First-principles data

1. barium chromate(V) (#5): r2SCAN+U distance to the convex hull 0.0 meV per atom, volumetric mass density 5.24 g/cm³ [experiment: Ba3Cr2O8 (hexagonal, R-3m): density = 5.25 g/cm³ (298 K)]
2. Sr₃Au₄Si₄ (#71): r2SCAN meta-GGA reflectance (λ = 450 nm) 40 %, reflectance (λ = 550 nm) 54 %, reflectance (λ = 633 nm) 52 %, reflectance (λ = 650 nm) 52 %
3. Zr₆InC (#148): r2SCAN meta-GGA partial DOS of Zr 4d states at E_F per eV and Zr atom 0.69, partial DOS of In 5s states at E_F per eV and In atom 0.007, partial DOS of In 5p states at E_F per eV and In atom 0.19, partial DOS of C 2p states at E_F per eV and C atom 0.16
4. HgSb₂Se₂Cl₂ (#12), under biaxial strain of +2.4% in the (001) plane: r2SCAN meta-GGA (remark: without LO-TO splitting) highest Γ-point phonon frequency 215 1/cm